Simulation summary

Calculations on Co2PuI8 (P-1) with r²SCAN+U+rVV10 yield a field gradient Vzz (Co) of 1.89 ×10²¹ V/m², a field gradient's asymmetry (Co) of 0.51, a quadrupole coupling size (Co) of 19.2 MHz and a highest NQR line (Co) of 3.99 MHz.

Calculations on the Y-In compound YIn₂ (#74) with r²SCAN yield a field gradient Vzz (Y) of -2.26 ×10²¹ V/m², a field gradient's asymmetry (Y) of 0.32, a field gradient Vzz (In) of 7.91 ×10²¹ V/m², a field gradient's asymmetry (In) of 0.10, a quadrupole coupling size (In) of 148 MHz and a highest NQR line (In) of 24.6 MHz.

With r²SCAN, we obtain for elpasolite Cs2KAlF6 (Fm-3m) a field gradient Vzz (Cs) of 0.00 ×10²¹ V/m², a field gradient Vzz (K) of 0.00 ×10²¹ V/m², a field gradient Vzz (Al) of 0.00 ×10²¹ V/m², a field gradient Vzz (F) of 6.03 ×10²¹ V/m² and a field gradient's asymmetry (F) of 0.00.

With r²SCAN, we obtain for the Mg-W-Ir compound Mg₅WIr₆ (#71) a field gradient Vzz (W) of 2.79 ×10²¹ V/m².

Calculations on the lithium thallium strontium bromide LiTlSrBr₄ (#11) with r²SCAN+rVV10 yield a field gradient Vzz (Li) of -0.036 ×10²¹ V/m², a field gradient's asymmetry (Li) of 0.38, a quadrupole coupling size (Li) of 0.035 MHz, a highest NQR line (Li) of 0.018 MHz, a field gradient Vzz (Tl) of -6.72 ×10²¹ V/m² and a field gradient's asymmetry (Tl) of 0.86.

With r²SCAN, we obtain for the barium gold germanide BaAu₅Ge₂ (#71) a field gradient Vzz (Ba) of -3.62 ×10²¹ V/m², a field gradient's asymmetry (Ba) of 0.96, a quadrupole coupling size (Ba) of 20.6 MHz, a highest NQR line (Ba) of 11.8 MHz, a field gradient Vzz (Ge) of 9.79 ×10²¹ V/m² and a field gradient's asymmetry (Ge) of 0.71.

Calculations on Hf4Au2CN (P-3m1) with r²SCAN yield a field gradient Vzz (C) of 0.08 ×10²¹ V/m², a field gradient's asymmetry (C) of 0.00, a field gradient Vzz (N) of -0.74 ×10²¹ V/m², a field gradient's asymmetry (N) of 0.00, a quadrupole coupling size (N) of 0.367 MHz and a highest NQR line (N) of 0.276 MHz.

With r²SCAN, we obtain for K₃(B₁₂H₁₂)Cl (#166) a field gradient Vzz (K) of -1.14 ×10²¹ V/m², a field gradient's asymmetry (K) of 0.19, a quadrupole coupling size (K) of 1.66 MHz, a highest NQR line (K) of 0.833 MHz, a field gradient Vzz (Cl) of -0.70 ×10²¹ V/m² and a field gradient's asymmetry (Cl) of 0.00.

With r²SCAN, we obtain for the Hf-Pd-Au compound HfPd₆Au₂ (#12) a field gradient Vzz (Hf) of -2.99 ×10²¹ V/m², a quadrupole coupling size (Hf) of 244 MHz and a highest NQR line (Hf) of 50.3 MHz.

With r²SCAN+rVV10, we obtain for the thallium silver copper selenide Tl₂AgCuSe₄ (#82) a field gradient Vzz (Se) of -18.5 ×10²¹ V/m² and a field gradient's asymmetry (Se) of 0.61.

Calculations on the titanium ruthenium boride Ti₂RuB₂ (#127) with r²SCAN yield a field gradient Vzz (Ti) of -1.72 ×10²¹ V/m², a field gradient's asymmetry (Ti) of 0.33, a quadrupole coupling size (Ti) of 10.3 MHz, a highest NQR line (Ti) of 2.18 MHz, a field gradient Vzz (Ru) of 11.3 ×10²¹ V/m² and a field gradient's asymmetry (Ru) of 0.00.

Calculations on the Sr-Ca-Sn compound SrCaSn₆ (#166) with r²SCAN yield a field gradient Vzz (Sr) of 2.24 ×10²¹ V/m², a field gradient's asymmetry (Sr) of 0.00, a quadrupole coupling size (Sr) of 16.5 MHz, a highest NQR line (Sr) of 2.75 MHz, a field gradient Vzz (Ca) of -0.23 ×10²¹ V/m² and a field gradient's asymmetry (Ca) of 0.00.

Calculations on the cesium rubidium gold bromide CsRbAuBr (#160) with r²SCAN+rVV10 yield a field gradient Vzz (Cs) of -2.35 ×10²¹ V/m², a field gradient's asymmetry (Cs) of 0.00, a quadrupole coupling size (Cs) of 0.195 MHz, a highest NQR line (Cs) of 0.042 MHz, a field gradient Vzz (Rb) of 0.56 ×10²¹ V/m² and a field gradient's asymmetry (Rb) of 0.00.

With r²SCAN+rVV10, we obtain for the potassium lanthanum telluride KLa₄Te₅ (#71) a field gradient Vzz (K) of -1.12 ×10²¹ V/m², a field gradient's asymmetry (K) of 0.33, a quadrupole coupling size (K) of 1.64 MHz and a highest NQR line (K) of 0.833 MHz.

Calculations on La₃B₂N₄ (#71) with r²SCAN yield a field gradient Vzz (B) of 2.23 ×10²¹ V/m², a field gradient's asymmetry (B) of 0.07, a quadrupole coupling size (B) of 2.19 MHz, a highest NQR line (B) of 1.09 MHz, a field gradient Vzz (N) of 2.45 ×10²¹ V/m² and a field gradient's asymmetry (N) of 0.52.

With r²SCAN, we obtain for Au8In2Ge (Immm) a field gradient Vzz (In) of -6.84 ×10²¹ V/m², a field gradient's asymmetry (In) of 0.34, a quadrupole coupling size (In) of 128 MHz, a highest NQR line (In) of 21.1 MHz, a field gradient Vzz (Ge) of 5.19 ×10²¹ V/m² and a field gradient's asymmetry (Ge) of 0.05.

With r²SCAN+U, we obtain for the rubidium cobalt fluoride Rb₃CoF₆ (#2) a field gradient Vzz (Co) of 23.2 ×10²¹ V/m², a field gradient's asymmetry (Co) of 0.12, a quadrupole coupling size (Co) of 235 MHz and a highest NQR line (Co) of 50.3 MHz.

Calculations on the manganese platinum antimonide Mn₂Pt₉Sb (#123) with r²SCAN yield a field gradient Vzz (Mn) of -0.12 ×10²¹ V/m², a field gradient's asymmetry (Mn) of 0.00, a quadrupole coupling size (Mn) of 0.945 MHz, a highest NQR line (Mn) of 0.283 MHz, a field gradient Vzz (Sb) of 5.12 ×10²¹ V/m² and a field gradient's asymmetry (Sb) of 0.00.

With r²SCAN, we obtain for the La-Pd-In compound La₄Pd₁₂In (#229) a field gradient Vzz (La) of -2.93 ×10²¹ V/m², a field gradient's asymmetry (La) of 0.00, a quadrupole coupling size (La) of 14.6 MHz, a highest NQR line (La) of 3.13 MHz and a field gradient Vzz (In) of 0.00 ×10²¹ V/m².

With r²SCAN+U, we obtain for NiCO₃ (#62) a field gradient Vzz (Ni) of -1.30 ×10²¹ V/m², a field gradient's asymmetry (Ni) of 0.61, a quadrupole coupling size (Ni) of 5.10 MHz, a highest NQR line (Ni) of 2.70 MHz, a field gradient Vzz (C) of 3.26 ×10²¹ V/m² and a field gradient's asymmetry (C) of 0.01.

Calculations on the Hf-Zr-Ga compound Hf₂ZrGa₄ (#139) with r²SCAN yield a field gradient Vzz (Hf) of -15.6 ×10²¹ V/m², a field gradient's asymmetry (Hf) of 0.00, a quadrupole coupling size (Hf) of 1271 MHz, a highest NQR line (Hf) of 272 MHz, a field gradient Vzz (Zr) of 11.2 ×10²¹ V/m² and a field gradient's asymmetry (Zr) of 0.00.

Calculations on the manganese vanadium bromide MnVBr₄ (#10) with r²SCAN+U+rVV10 yield a field gradient Vzz (Mn) of 0.27 ×10²¹ V/m², a field gradient's asymmetry (Mn) of 0.89, a quadrupole coupling size (Mn) of 2.12 MHz, a highest NQR line (Mn) of 0.571 MHz, a field gradient Vzz (V) of 0.12 ×10²¹ V/m² and a field gradient's asymmetry (V) of 0.60.

Calculations on the francium gallium phosphide FrGaP (#71) with r²SCAN+rVV10 yield a field gradient Vzz (Fr) of 20.5 ×10²¹ V/m², a field gradient's asymmetry (Fr) of 0.16, a field gradient Vzz (Ga) of 19.3 ×10²¹ V/m², a field gradient's asymmetry (Ga) of 0.03, a quadrupole coupling size (Ga) of 79.7 MHz and a highest NQR line (Ga) of 39.8 MHz.

Calculations on Ag₃SAt (#4) with r²SCAN+rVV10 yield a field gradient Vzz (S) of -3.36 ×10²¹ V/m², a field gradient's asymmetry (S) of 0.41, a quadrupole coupling size (S) of 5.64 MHz, a highest NQR line (S) of 2.90 MHz, a field gradient Vzz (At) of -26.8 ×10²¹ V/m² and a field gradient's asymmetry (At) of 0.10.